1. monoclinic Ba3S4I2 in C2/c, monoclinic: r2SCAN+rVV10 electric field gradient (EFG) V_zz at iodine nuclei -5.44 ×10²¹ V/m², EFG asymmetry parameter η at the I site 0.23, magnitude of the I quadrupole coupling constant 90.4 MHz, I NQR frequency ν_NQR (highest line) 26.8 MHz
2. La2Pt4CuP3 in P-4m2: r²SCAN electric field gradient (EFG) V_zz at lanthanum nuclei -1.58 ×10²¹ V/m², EFG asymmetry parameter η at the La site 0.50, magnitude of the La quadrupole coupling constant 7.85 MHz, La NQR frequency ν_NQR (highest line) 1.64 MHz, electric field gradient (EFG) V_zz at copper nuclei 2.62 ×10²¹ V/m², EFG asymmetry parameter η at the Cu site 0.00
3. TlMnUS3 in Cmcm: r²SCAN electric field gradient (EFG) V_zz at thallium nuclei 4.52 ×10²¹ V/m², EFG asymmetry parameter η at the Tl site 0.58, electric field gradient (EFG) V_zz at manganese nuclei -4.69 ×10²¹ V/m², EFG asymmetry parameter η at the Mn site 0.41, magnitude of the Mn quadrupole coupling constant 37.4 MHz, Mn NQR frequency ν_NQR (highest line) 10.9 MHz
4. orthorhombic Gd3MnB7 in Cmcm, orthorhombic: r²SCAN electric field gradient (EFG) V_zz at manganese nuclei 4.26 ×10²¹ V/m², EFG asymmetry parameter η at the Mn site 0.14, magnitude of the Mn quadrupole coupling constant 34.0 MHz, Mn NQR frequency ν_NQR (highest line) 10.2 MHz
5. tetragonal LaRhGa in P4/nmm, tetragonal: r²SCAN electric field gradient (EFG) V_zz at lanthanum nuclei -5.31 ×10²¹ V/m², EFG asymmetry parameter η at the La site 0.00, magnitude of the La quadrupole coupling constant 26.4 MHz, La NQR frequency ν_NQR (highest line) 5.66 MHz, electric field gradient (EFG) V_zz at rhodium nuclei 1.78 ×10²¹ V/m², EFG asymmetry parameter η at the Rh site 0.00
6. monoclinic SrCu3Ge2 in C2/m, monoclinic: r²SCAN electric field gradient (EFG) V_zz at strontium nuclei -1.55 ×10²¹ V/m², EFG asymmetry parameter η at the Sr site 0.35, magnitude of the Sr quadrupole coupling constant 11.4 MHz, Sr NQR frequency ν_NQR (highest line) 1.89 MHz
7. tetragonal SrPtSn2Si in I4mm, tetragonal: r²SCAN electric field gradient (EFG) V_zz at silicon nuclei -4.33 ×10²¹ V/m², EFG asymmetry parameter η at the Si site 0.00
8. triclinic CsPb2ScBr8 in P-1, triclinic: r2SCAN+rVV10 electric field gradient (EFG) V_zz at scandium nuclei 0.57 ×10²¹ V/m², EFG asymmetry parameter η at the Sc site 0.46, magnitude of the Sc quadrupole coupling constant 3.02 MHz, Sc NQR frequency ν_NQR (highest line) 0.633 MHz
9. ScNiPtGa in P-6m2: r²SCAN electric field gradient (EFG) V_zz at nickel nuclei -4.94 ×10²¹ V/m², EFG asymmetry parameter η at the Ni site 0.00, magnitude of the Ni quadrupole coupling constant 19.3 MHz, Ni NQR frequency ν_NQR (highest line) 9.67 MHz, electric field gradient (EFG) V_zz at gallium nuclei 9.75 ×10²¹ V/m², EFG asymmetry parameter η at the Ga site 0.00
10. orthorhombic MgFeAl6Si2O12(BO3)2 in Pmc21, orthorhombic: r2SCAN+U electric field gradient (EFG) V_zz at magnesium nuclei 0.89 ×10²¹ V/m², EFG asymmetry parameter η at the Mg site 0.57, magnitude of the Mg quadrupole coupling constant 4.28 MHz, Mg NQR frequency ν_NQR (highest line) 1.21 MHz, electric field gradient (EFG) V_zz at iron nuclei 18.2 ×10²¹ V/m², EFG asymmetry parameter η at the Fe site 0.00
11. monoclinic KAuZrTe2Se in P21/m, monoclinic: r2SCAN+rVV10 electric field gradient (EFG) V_zz at potassium nuclei 0.73 ×10²¹ V/m², EFG asymmetry parameter η at the K site 0.55, magnitude of the K quadrupole coupling constant 1.07 MHz, K NQR frequency ν_NQR (highest line) 0.561 MHz, electric field gradient (EFG) V_zz at zirconium nuclei -4.04 ×10²¹ V/m², EFG asymmetry parameter η at the Zr site 0.73
12. rhombohedral Ti8C4N in R-3m, rhombohedral: r²SCAN electric field gradient (EFG) V_zz at nitrogen nuclei -0.64 ×10²¹ V/m², EFG asymmetry parameter η at the N site 0.00, magnitude of the N quadrupole coupling constant 0.318 MHz, N NQR frequency ν_NQR (highest line) 0.239 MHz
13. monoclinic Fr2MnVS4 in C2/c, monoclinic: r2SCAN+rVV10 electric field gradient (EFG) V_zz at vanadium nuclei -7.29 ×10²¹ V/m², EFG asymmetry parameter η at the V site 0.12, magnitude of the V quadrupole coupling constant 9.17 MHz, V NQR frequency ν_NQR (highest line) 1.96 MHz
14. hexagonal Sc10Ge3Sb3 in P-62m, hexagonal: r²SCAN electric field gradient (EFG) V_zz at germanium nuclei 7.21 ×10²¹ V/m², EFG asymmetry parameter η at the Ge site 0.27, magnitude of the Ge quadrupole coupling constant 34.2 MHz, Ge NQR frequency ν_NQR (highest line) 5.66 MHz, electric field gradient (EFG) V_zz at antimony nuclei 10.5 ×10²¹ V/m², EFG asymmetry parameter η at the Sb site 0.09
15. monoclinic SrLa3Pt in P21/m, monoclinic: r²SCAN electric field gradient (EFG) V_zz at strontium nuclei -4.28 ×10²¹ V/m², EFG asymmetry parameter η at the Sr site 0.30, magnitude of the Sr quadrupole coupling constant 31.6 MHz, Sr NQR frequency ν_NQR (highest line) 5.23 MHz
16. RbCuHg2I6 in P1: r2SCAN+rVV10 electric field gradient (EFG) V_zz at rubidium nuclei -0.67 ×10²¹ V/m², EFG asymmetry parameter η at the Rb site 0.95, magnitude of the Rb quadrupole coupling constant 2.16 MHz, Rb NQR frequency ν_NQR (highest line) 1.23 MHz, electric field gradient (EFG) V_zz at copper nuclei 1.81 ×10²¹ V/m², EFG asymmetry parameter η at the Cu site 0.66
17. tetragonal K2NaBrF2 in P4/mmm, tetragonal: r²SCAN electric field gradient (EFG) V_zz at potassium nuclei 1.29 ×10²¹ V/m², EFG asymmetry parameter η at the K site 0.00, magnitude of the K quadrupole coupling constant 1.87 MHz, K NQR frequency ν_NQR (highest line) 0.937 MHz, electric field gradient (EFG) V_zz at sodium nuclei 3.25 ×10²¹ V/m², EFG asymmetry parameter η at the Na site 0.00
18. orthorhombic SrCaInN in Cmcm, orthorhombic: r²SCAN electric field gradient (EFG) V_zz at nitrogen nuclei -1.46 ×10²¹ V/m², EFG asymmetry parameter η at the N site 0.99, magnitude of the N quadrupole coupling constant 0.719 MHz, N NQR frequency ν_NQR (highest line) 0.717 MHz
19. rhombohedral Ba2Pt6GeSb in R-3m, rhombohedral: r²SCAN electric field gradient (EFG) V_zz at barium nuclei -6.77 ×10²¹ V/m², EFG asymmetry parameter η at the Ba site 0.00, magnitude of the Ba quadrupole coupling constant 38.7 MHz, Ba NQR frequency ν_NQR (highest line) 19.3 MHz, electric field gradient (EFG) V_zz at germanium nuclei -10.6 ×10²¹ V/m², EFG asymmetry parameter η at the Ge site 0.00
20. ScCoRu2C in P4/mmm: r²SCAN electric field gradient (EFG) V_zz at carbon nuclei 0.27 ×10²¹ V/m², EFG asymmetry parameter η at the C site 0.00
21. tetragonal MnPt15Zn4 in P4/mmm, tetragonal: r²SCAN electric field gradient (EFG) V_zz at manganese nuclei -0.39 ×10²¹ V/m², EFG asymmetry parameter η at the Mn site 0.00, magnitude of the Mn quadrupole coupling constant 3.10 MHz, Mn NQR frequency ν_NQR (highest line) 0.931 MHz
22. monoclinic Rb2TlYF6 in P21/c, monoclinic: r²SCAN electric field gradient (EFG) V_zz at yttrium nuclei 1.67 ×10²¹ V/m², EFG asymmetry parameter η at the Y site 0.11
23. triclinic K2Co(NO2)2Cl2 in P-1, triclinic: r2SCAN+U electric field gradient (EFG) V_zz at potassium nuclei 1.26 ×10²¹ V/m², EFG asymmetry parameter η at the K site 0.44, magnitude of the K quadrupole coupling constant 1.83 MHz, K NQR frequency ν_NQR (highest line) 0.944 MHz, electric field gradient (EFG) V_zz at cobalt nuclei 10.1 ×10²¹ V/m², EFG asymmetry parameter η at the Co site 0.94
24. rhombohedral La3Y3MgS8 in R-3m, rhombohedral: r²SCAN electric field gradient (EFG) V_zz at magnesium nuclei 0.09 ×10²¹ V/m², EFG asymmetry parameter η at the Mg site 0.00, magnitude of the Mg quadrupole coupling constant 0.426 MHz, Mg NQR frequency ν_NQR (highest line) 0.128 MHz
25. tetragonal Cs2RbCr2Br7 in I4/mmm, tetragonal: r2SCAN+U+rVV10 electric field gradient (EFG) V_zz at cesium nuclei -0.07 ×10²¹ V/m², EFG asymmetry parameter η at the Cs site 0.00, magnitude of the Cs quadrupole coupling constant 0.0055 MHz, Cs NQR frequency ν_NQR (highest line) 0.0012 MHz, electric field gradient (EFG) V_zz at rubidium nuclei 0.12 ×10²¹ V/m², EFG asymmetry parameter η at the Rb site 0.00
26. triclinic C2H9FeNO7P2 in P-1, triclinic: r2SCAN+U+rVV10 electric field gradient (EFG) V_zz at nitrogen nuclei -0.43 ×10²¹ V/m², EFG asymmetry parameter η at the N site 0.90, magnitude of the N quadrupole coupling constant 0.213 MHz, N NQR frequency ν_NQR (highest line) 0.208 MHz, electric field gradient (EFG) V_zz at iron nuclei 17.2 ×10²¹ V/m², EFG asymmetry parameter η at the Fe site 0.06
27. monoclinic MgPd6As2 in C2/m, monoclinic: r²SCAN electric field gradient (EFG) V_zz at magnesium nuclei 0.70 ×10²¹ V/m², EFG asymmetry parameter η at the Mg site 0.09, magnitude of the Mg quadrupole coupling constant 3.39 MHz, Mg NQR frequency ν_NQR (highest line) 1.02 MHz, electric field gradient (EFG) V_zz at arsenic nuclei 3.61 ×10²¹ V/m², EFG asymmetry parameter η at the As site 0.75
28. La3Rh2Cu2Ge2Si2 in Immm: r²SCAN electric field gradient (EFG) V_zz at rhodium nuclei -3.28 ×10²¹ V/m², EFG asymmetry parameter η at the Rh site 0.20, electric field gradient (EFG) V_zz at copper nuclei 6.53 ×10²¹ V/m², EFG asymmetry parameter η at the Cu site 0.11, magnitude of the Cu quadrupole coupling constant 34.7 MHz, Cu NQR frequency ν_NQR (highest line) 17.4 MHz
29. rhombohedral Y4Ru2Pt in R-3m, rhombohedral: r²SCAN electric field gradient (EFG) V_zz at ruthenium nuclei -0.27 ×10²¹ V/m², EFG asymmetry parameter η at the Ru site 0.00, magnitude of the Ru quadrupole coupling constant 2.99 MHz, Ru NQR frequency ν_NQR (highest line) 0.898 MHz
30. hexagonal YZnIn in P63mc, hexagonal: r²SCAN electric field gradient (EFG) V_zz at indium nuclei 6.99 ×10²¹ V/m², EFG asymmetry parameter η at the In site 0.00, magnitude of the In quadrupole coupling constant 130 MHz, In NQR frequency ν_NQR (highest line) 21.7 MHz
31. orthorhombic SrNi5Sn2 in Immm, orthorhombic: r²SCAN electric field gradient (EFG) V_zz at strontium nuclei 5.14 ×10²¹ V/m², EFG asymmetry parameter η at the Sr site 0.67, magnitude of the Sr quadrupole coupling constant 37.9 MHz, Sr NQR frequency ν_NQR (highest line) 6.09 MHz, electric field gradient (EFG) V_zz at tin nuclei -11.0 ×10²¹ V/m², EFG asymmetry parameter η at the Sn site 0.67
32. tetragonal TiCuGaSi in P4/nmm, tetragonal: r²SCAN electric field gradient (EFG) V_zz at silicon nuclei 4.33 ×10²¹ V/m², EFG asymmetry parameter η at the Si site 0.00